Calculated properties

Bi2O6Te(131) (Cmce) was studied in r²SCAN+D3 (remark: the crystal distorts in a learned potential), where its surface ionization potential (semilocal DFT) equals 6.95 eV and its surface EA (semi-local DFT) equals 4.87 eV.